DFT results

According to vdW-DF-cx, the Co-Ni-Cu-Sn compound CoNi8CuSn2 (space group P3m1, no. 156) has an electronic DOS in a window of about ±0.4 eV centered on the Fermi energy of 1.137 states/eV per atom, a spin polarization around the Fermi energy of -34.61 % and a maximum local spin moment of 1.812 μB.